DFT results

HgCd3Te4 (space group I-42m); HSE06, with r2SCAN's spin-orbit correction; calculated band-gap energy (E_g) in the PV cell 0.89 eV [experimental value: Cd0.75Hg0.25Te (alloy, F-43m): optical gap = 1.15 eV (film, electrodeposited as x = 0.72, annealed at 300 C with Hg loss, optical absorption)]
PtGeS (space group Pca2_1); HSE06, with r2SCAN's spin-orbit correction; calculated band-gap energy (E_g) in the PV cell 1.42 eV
Mg3In4Te9 (space group C2), light: sun, lifetime: 1, gap: HSE06, bands: semilocal; HSE06, with r2SCAN's spin-orbit correction; calculated band-gap energy (E_g) in the PV cell 1.59 eV